Computed values

r²SCAN predicts that Ta2NiGe (P2_1/m) has a unit-cell volume (8 atoms) of 122.2 Å³. DFT-LDA gives InBPAs (Pmm2) a unit-cell volume (8 atoms) of 145.8 Å³ and a volume per atom of 18.23 Å³. GGA-PBEsol predicts that Ga2In4AsSb5 (Pmm2) has a unit-cell volume (12 atoms) of 377.3 Å³ and a volume per atom of 31.44 Å³. r²SCAN gives ZrInSeS (R3m) a unit-cell volume (hexagonal axes, 12 atoms) of 295.7 Å³. DFT-LDA gives TaWN (P4/nmm) a unit-cell volume of 72.23 Å³ and a number of atoms in the cell of 6. r2SCAN+rVV10 gives Cu2MgSiTe4 (Pmn2_1) a unit-cell volume of 438.6 Å³ and a number of atoms in the cell of 16. GGA-PBE predicts that Co2FeInSe4 (I212121) has a unit-cell volume of 723.2 Å³ and a number of atoms in the cell of 32. DFT-LDA gives MnAsS4 (C2/m) a unit-cell volume of 213.1 Å³ and a number of formula units Z of 2.